When Sc6Ag5Au [Cmmm] is calculated with r2SCAN, the imaginary part of the interband dielectric function at 3 eV is 7.9 and the imaginary part of the interband dielectric function at 5 eV is 6.1.